When Mn₂Cr₃WB₈ (space group C2) is calculated with GGA-PBEsol, the volume of the conventional unit cell is 227.9 Å³, the number of formula units Z is 2 and the volume per atom is 8.139 Å³.
When Na₂CrMn₃As₃ (space group C2/c) is calculated with r²SCAN, the cell volume (Z = 4) is 706.0 Å³.
We ran HSE on Ti₆PtAs₂ (space group P6̄2m) and found that its volume of the conventional unit cell (Z = 1) is 144.7 Å³.
We ran r²SCAN on MgGeB₂O₆ (space group C2/c) and found that its volume of the unit cell is 348.0 Å³ and its number of atoms in the cell is 40.
We ran r²SCAN+D4 on NSOF₅ (space group P1̄) and found that its unit cell volume is 227.7 Å³, its number of formula units Z is 2 and its volume per atom is 14.23 Å³.
We ran r²SCAN on LiSrGaAs₂ (space group Cmme) and found that its volume of the unit cell (20 atoms) is 445.2 Å³ and its volume per atom is 22.26 Å³.
We ran r²SCAN on BiTaTeO₆ (space group Pna2₁) and found that its cell volume (36 atoms) is 515.2 Å³ and its volume per atom is 14.31 Å³.
When SrRu₂GeSi (space group Fdd2) is calculated with r²SCAN, the cell volume is 796.4 Å³, the number of formula units Z is 8 and the volume per atom is 19.91 Å³.
When cubic CaNbO₃ is calculated with MACE-MPA-0 (machine-learned potential), the unit cell volume (5 atoms) is 65.85 Å³.
When Sc3Zr (space group Pmm2) is calculated with optB88-vdW, the unit cell volume (4 atoms) is 93.97 Å³.
We ran r²SCAN+rVV10 on LiBeN (space group P4/nmm) and found that its volume of the conventional unit cell is 42.24 Å³ and its number of atoms in the cell is 6.
We ran r²SCAN on L10 MnPt and found that its volume of the unit cell (2 atoms) is 29.42 Å³.
When CaFe₂O₄ (space group P2₁/m) is calculated with r²SCAN+U+rVV10, the cell volume V is 169.5 Å³, the number of formula units Z is 2 and the volume per atom is 12.11 Å³.
When Co2NiSi6 (space group Immm) is calculated with PET-MAD-S 1.6 (machine-learned potential), the cell volume is 226.2 Å³, the number of atoms in the cell is 18 and the volume per atom is 12.57 Å³.
When ZrTiSiGe (space group Pm) is calculated with LDA, the conventional cell volume is 128.9 Å³, the number of formula units Z is 2 and the volume per atom is 16.11 Å³.
When Sc₅Si₂Te₂ (space group Cmce) is calculated with r²SCAN, the volume of the conventional unit cell (36 atoms) is 771.8 Å³.